Simulation summary

rubidium cesium niobium oxide Rb2CsNbO4 [Aem2]; PBEsol; unit cell volume (Z = 4) 790.0 Å³; volume per atom 24.69 Å³
InGa2AsSb2 [P3m1]; PBEsol; cell volume V (Z = 1) 171.4 Å³
Hf2(CN2)N2 [P-3m1]; r2SCAN+rVV10; unit cell volume (7 atoms) 85.26 Å³; volume per atom 12.18 Å³
tin germanide SnGe3 [R3m]; GFN1-xTB (tight binding); unit cell volume (hexagonal axes) 630.2 Å³; number of formula units Z 6